Computed values

Compound & Symmetry & Theory & Result \\
\hline
La$_{2}$Pt$_{2}$Sc & P4/mbm, tetragonal & r²SCAN & conventional cell volume 249.2 Å³; number of formula units Z 2; volume per atom 24.92 Å³ \\
In2CS & I-42d & MACE-MPA-0 (machine-learned potential) & conventional cell volume 332.9 Å³; number of formula units Z 4 \\
Hf$_{3}$S$_{6}$Se$_{4}$Zr$_{2}$ & Cm, monoclinic & r2SCAN+D3(BJ) & conventional cell volume 710.9 Å³; number of formula units Z 2; volume per atom 23.70 Å³ \\
Cd2GeO4 & C2/m & MACE-MPA-0+D3(BJ) (machine-learned potential) & conventional cell volume 166.1 Å³; number of atoms in the cell 14 \\
Ba$_{2}$BiI$_{2}$K & R$\bar{3}$m, rhombohedral & r2SCAN+rVV10 & conventional cell volume (hexagonal axes, Z = 3) 823.7 Å³ \\
Ra2GeO4 & Pnma & r²SCAN & conventional cell volume 507.4 Å³; number of atoms in the cell 28; volume per atom 18.12 Å³ \\
Al$_{2}$MgSe$_{4}$ & I$\bar{4}$2m, tetragonal & r2SCAN+rVV10 & conventional cell volume (Z = 2) 348.0 Å³ \\
BaS$_{3}$Sr$_{2}$ & Immm, orthorhombic & LDA & conventional cell volume 330.4 Å³; number of formula units Z 2 \\
Fe$_{3}$Li$_{4}$NiO$_{8}$ & Cm, monoclinic & r²SCAN & conventional cell volume (32 atoms) 343.7 Å³; volume per atom 10.74 Å³ \\
Cd$_{3}$MgS$_{2}$Se$_{2}$ & Fmm2, orthorhombic & r²SCAN & conventional cell volume (32 atoms) 843.5 Å³ \\
TiRhGa & P63/mmc & r²SCAN & conventional cell volume (Z = 2) 87.00 Å³ \\
CsMgCl3 & P63/mmc & r2SCAN+rVV10 & conventional cell volume (Z = 2) 274.0 Å³ \\